warwickite-type MgScO(BO3)
functional: r2SCAN
hole Frohlich coupling: 5.69
mean longitudinal polar phonon: 76 meV

orthorhombic Sm2TiO5
functional: r2SCAN
hole Frohlich coupling: 4.10
hole polaron binding: 305 meV
mean longitudinal polar phonon: 71 meV

TlScS2 [P63/mmc]
functional: r2SCAN
hole Frohlich coupling: 1.25
hole polaron binding: 40 meV
hole polaron mass: 0.48 m_e
mean longitudinal polar phonon: 31 meV

ordered Ba0.2Sr0.8S [Immm]
functional: r2SCAN+rVV10 and r2SCAN
hole Frohlich coupling: 2.56
hole polaron binding: 92 meV
hole polaron mass: 1.4 m_e
mean longitudinal polar phonon: 35 meV

monoclinic yttrium orthoborate
functional: r2SCAN
hole Frohlich coupling: 6.81
mean longitudinal polar phonon: 76 meV

SmSI [R-3m]
functional: r2SCAN+rVV10 and r2SCAN
hole Frohlich coupling: 2.04
hole polaron binding: 51 meV
hole polaron mass: 1.2 m_e
mean longitudinal polar phonon: 24 meV

ordered Ba0.25Sr0.75S [Cmmm]
functional: r2SCAN+rVV10 and r2SCAN
hole Frohlich coupling: 2.59
hole polaron binding: 93 meV
hole polaron mass: 1.5 m_e
mean longitudinal polar phonon: 35 meV

ordered AlSb0.5P0.5 [P-4m2]
functional: r2SCAN+rVV10 and r2SCAN
hole Frohlich coupling: 0.205
hole polaron binding: 11 meV
hole polaron mass: 0.35 m_e
mean longitudinal polar phonon: 52 meV